Crystal & Symmetry & Functional & Remark & Result \\
\hline
Pt9Pd2Nb & P4/mmm & r2SCAN & - & energy above hull 32 meV/atom; cohesive energy 5.77 eV/atom; states at Fermi level 1.12 per eV per atom; unenhanced Sommerfeld coefficient 31.6 mJ/(mol K²); density 18.6 g/cm³; formation energy with spin-orbit coupling -0.280 eV/atom \\
Zr3Ir4 & R-3 & r2SCAN & - & energy above hull 75 meV/atom; cohesive energy 7.36 eV/atom; states at Fermi level 0.65 per eV per atom; unenhanced Sommerfeld coefficient 10.71 mJ/(mol K²); density 14.25 g/cm³; formation energy with spin-orbit coupling -0.831 eV/atom \\
Al2Zr2Hf & P4/mbm & r2SCAN & - & energy above hull 46 meV/atom; cohesive energy 5.41 eV/atom; states at Fermi level 0.96 per eV per atom; unenhanced Sommerfeld coefficient 11.30 mJ/(mol K²); density 6.80 g/cm³; formation energy with spin-orbit coupling -0.422 eV/atom \\
LaScRu & P4/nmm & r2SCAN & - & energy above hull 48 meV/atom; cohesive energy 5.14 eV/atom; states at Fermi level 0.68 per eV per atom; unenhanced Sommerfeld coefficient 4.83 mJ/(mol K²); density 6.73 g/cm³ \\
Pd2Al3 with Pb on 4 of 12 Al sites & - & r2SCAN & it fails the test of stability & volume change on forming from the elements 0.81 %; heat of formation -0.5273 eV/atom; energy above competing phases 0.2195 eV/atom \\
ordered Ta0.8Nb0.2Mo & P4/mmm & r2SCAN & - & energy above hull 3 meV/atom; cohesive energy 6.82 eV/atom; states at Fermi level 0.59 per eV per atom; unenhanced Sommerfeld coefficient 2.78 mJ/(mol K²); density 12.95 g/cm³; formation energy with spin-orbit coupling -0.189 eV/atom \\
glassy tungsten-iridium-gold (50 at.% W, 40 at.% Ir and 10 at.% Au) & - & r2SCAN & a learned potential made the glass; some cells are partly ordered & states at Fermi level 0.64 per eV per atom; bare Sommerfeld coefficient 1.8 ×10⁻⁴ k_B/K per atom \\
RhZr6P2 & P-62m & r2SCAN & - & energy above hull 71 meV/atom; cohesive energy 6.09 eV/atom; states at Fermi level 0.93 per eV per atom; unenhanced Sommerfeld coefficient 19.71 mJ/(mol K²); density 6.86 g/cm³ \\
WMo2O6 & P42/mnm & PBEsol+DMFT & - & electronic heat capacity coefficient γ 11.178 mJ/(mol K²) \\
ordered In0.5Ga0.5F3 & R-3 & PET-OMAD-S (machine-learned potential) & - & mean linear thermal expansion coefficient at 300 K 25.17 10⁻⁶/K; thermal expansion coefficient across the c axis at 300 K 39.09 10⁻⁶/K; thermal expansion coefficient along the c axis at 300 K -2.668 10⁻⁶/K; mean Grüneisen parameter at 300 K 0.612; heat capacity at constant pressure at 300 K 85.24 J/(mol K); entropy at 298.15 K 98.60 J/(mol K) \\
HfAuAl & F-43m & PET-OMAD-S (machine-learned potential) & - & lowest optical phonon at the zone centre (negative if imaginary) 162.2 cm⁻¹; mean linear thermal expansion coefficient at 300 K 5.085 10⁻⁶/K; mean Grüneisen parameter at 300 K 1.067; heat capacity at constant pressure at 300 K 70.41 J/(mol K); entropy at 298.15 K 101.43 J/(mol K) \\
CoThBr & P-3m1 & r2SCAN+rVV10 & - & energy above hull 0.0 meV/atom; cohesive energy 5.22 eV/atom; states at Fermi level 0.20 per eV per atom; unenhanced Sommerfeld coefficient 1.44 mJ/(mol K²); density 8.26 g/cm³; formation energy with spin-orbit coupling -0.949 eV/atom \\
GaZnAg & I4mm & r2SCAN & - & energy above hull 75 meV/atom; cohesive energy 2.35 eV/atom; states at Fermi level 0.22 per eV per atom; unenhanced Sommerfeld coefficient 1.59 mJ/(mol K²); density 8.23 g/cm³ \\
aluminium arsenate (AlAsO4) & Cmmm & r2SCAN, harmonic, at constant volume & - & harmonic heat capacity at 298 K by r2SCAN 96.0 J/(mol K) \\
W2Sc4Ge3C3 & C2/c & r2SCAN & - & energy above hull 0.0 meV/atom; cohesive energy 6.20 eV/atom; states at Fermi level 0.29 per eV per atom; unenhanced Sommerfeld coefficient 8.2 mJ/(mol K²); density 7.42 g/cm³; formation energy with spin-orbit coupling -0.647 eV/atom \\
Y3AsTe2 & P-3m1 & r2SCAN+rVV10 & - & energy above hull 30 meV/atom; cohesive energy 5.20 eV/atom; states at Fermi level 0.43 per eV per atom; unenhanced Sommerfeld coefficient 6.00 mJ/(mol K²); density 6.03 g/cm³; formation energy with spin-orbit coupling -1.682 eV/atom \\